Calculated properties

## Li7N2H (No. 166)
r²SCAN results
calculated E_g (direct): 1.92 eV